DFT results

- Y3Cu3Zn (space group C2/m): r2SCAN energy above the convex hull 33 meV/atom, cohesive energy 3.90 eV per atom, density of states at the Fermi level 0.85 per eV per atom, bare Sommerfeld coefficient 14.00 mJ/(mol K²), ρ_calc 6.05 g cm⁻³
- ZrPd9Ag2 (space group P4/mmm): r2SCAN energy above the convex hull 29 meV/atom, cohesive energy 4.35 eV per atom, density of states at the Fermi level 0.75 per eV per atom, bare Sommerfeld coefficient 21.1 mJ/(mol K²), ρ_calc 11.17 g cm⁻³